{"compound": "K2Cu3CdF12", "space_group": "R-3m", "method": "DFT (r2SCAN)", "F 2p orbital occupancy per atom": 5.7, "DOS-weighted average of E − EF over occupied F 2p states [eV]": -3.86}
{"compound": "Ba2CaTe3", "space_group": "P-3m1", "system": "F on Te's site, site 2d at 1/3 2/3 0.86, in the growth that favours it most", "method": "r2SCAN+rVV10 with HSE06 band edges", "formation energy (EF = Eg/2) [eV]": 0.43}
{"compound": "InMo3Se3", "space_group": "P6_3/m", "system": "conduction electrons", "method": "HSE06+SOC", "(PF/τ)_max (600 K) [×10¹⁰ W/(m K² s)]": 6.3, "(PF/τ)_max (900 K) [×10¹⁰ W/(m K² s)]": 5.9}
{"compound": "YCrW2O8", "space_group": "P2/c", "method": "r2SCAN+U shifted to the HSE06 gap", "589 nm refractive index along an indicatrix axis inclined at 41° to a": 1.89, "refractive index nb at 589 nm": 2.12, "refractive index (589 nm, 14° from c)": 2.66}
{"compound": "NbW8", "space_group": "I4/mmm", "method": "DFT (r2SCAN)", "C11 [GPa]": 525, "C12 [GPa]": 190, "C13 [GPa]": 191, "C33 [GPa]": 525, "C44 [GPa]": 135, "C66 [GPa]": 134}
{"compound": "Ca4Rh7Sn6", "space_group": "Im-3m", "method": "DFT (r2SCAN)", "CIELAB lightness L*": 80, "CIELAB a*": -2, "b* value": 3, "CIE 1976 a,b chroma": 3}
{"compound": "Pd20Au3Ge6", "space_group": "Fm-3m", "method": "DFT (r2SCAN)", "volumetric mass density [g/cm3]": 11.37, "E_coh per atom [eV per atom]": 4.30, "density of states at the Fermi level [per eV per atom]": 0.38}
{"compound": "WMo", "space_group": "Cmmm", "method": "DFT (r2SCAN)", "ρλ along the worst axis [×10⁻¹⁶ Ω m²]": 7.67}
{"compound": "Sr2LaAu3", "space_group": "Cmmm", "method": "DFT (r2SCAN)", "atomic volume [Å³/atom]": 27}
{"compound": "BaPtGaAl2", "space_group": "I4mm", "method": "DFT (r2SCAN)", "Ga 4p orbital occupancy per atom": 2.6, "DOS-weighted average of E − EF over occupied Ga 4p states [eV]": -2.30, "Al 3p orbital occupancy per atom": 2.2, "DOS-weighted average of E − EF over occupied Al 3p states [eV]": -3.24}
{"compound": "KZr2(AsO4)3", "space_group": "R-3c", "method": "DFT (r2SCAN)", "magnitude of the Zr quadrupole coupling constant [MHz]": 5.44, "highest Zr NQR frequency [MHz]": 1.63, "arsenic electric field gradient (Vzz) [×10²¹ V/m²]": 0.56, "As quadrupolar asymmetry parameter ηQ": 0.81, "magnitude of the As quadrupole coupling constant [MHz]": 4.23, "highest As NQR frequency [MHz]": 2.33}
{"compound": "Sb substituting for P at the Au(001)/InP(001) interface", "system": "1.43×10¹⁴ cm⁻²", "method": "hybrid DFT (HSE06)", "remark": "an idealized interface; the same calculation in r2SCAN failed its lab check on Si and Ge", "impurity segregation energy (interface minus bulk InP) [eV]": -0.20, "change in the conduction-band Schottky barrier with dopant segregation (doped − undoped) [eV]": -0.03}